Computed values

Ca-Ni-Al compound CaNi₂Al₄ (#62) by DFT-r2SCAN -> interband ε2 (3 eV) 14, interband ε2 (5 eV) 7.2
LaMgRhSn2 (P4/nmm) by DFT-r2SCAN -> field gradient Vzz (La) 8.47 ×10²¹ V/m², field gradient's asymmetry (La) 0.00, quadrupole coupling size (La) 42.2 MHz, highest NQR line (La) 9.04 MHz, field gradient Vzz (Mg) -0.65 ×10²¹ V/m², field gradient's asymmetry (Mg) 0.00
AgMn3Sn2S8 (R3m) by DFT-r2SCAN -> states at the Fermi level per eV per atom of its element (Ag 4d) 0.19, states at the Fermi level per eV per atom of its element (Mn 3d) 0.48, states at the Fermi level per eV per atom of its element (Sn 5s) 0.094, states at the Fermi level per eV per atom of its element (Sn 5p) 0.057, states at the Fermi level per eV per atom of its element (S 3p) 0.38
vanadium ruthenium boride VRuB (#189) by DFT-r2SCAN -> resistivity times mean free path along worst axis 27.2 ×10⁻¹⁶ Ω m², spin polarisation of current 40 %
rubidium lithium thallium selenide RbLiTlSe₂ (#12) by r²SCAN+rVV10 -> plasma frequency 2.96 eV, rms Fermi velocity 10.4 ×10⁵ m/s, resistivity times mean free path 58.5 ×10⁻¹⁶ Ω m², lowest plasma frequency 0.11 eV, highest plasma frequency 5.11 eV, resistivity times mean free path along best axis 19.5 ×10⁻¹⁶ Ω m²
sodium gold oxide NaAu₃O₄ (#12), (101̄) face by DFT-r2SCAN -> surface ionization energy 5.1 eV
Sc2(CN2)3 (C2/m) by DFT-r2SCAN (remark: without LO-TO splitting) -> top optical phonon 2102 cm⁻¹
BaAuPuTe3 (Cmcm) by r²SCAN+rVV10 -> energy above hull 0.0 meV/atom, cohesive energy 4.22 eV/atom, density 8.23 g/cm³, formation energy with spin-orbit coupling -1.322 eV/atom